compound  space group  theory  n-type DOS effective mass [m_e]  CB effective density of states at 300 K [cm^-3]  energy separation between the two lowest conduction bands [eV]  effective hole mass [m_e]  density-of-states mass md* for holes [m_e]  effective DOS Nv (T = 300 K) [cm^-3]
AgMgRhCl6  P-31c  DFT (r2SCAN)  7.2  4.8e+20  0.00  3.0  8.0  5.7e+20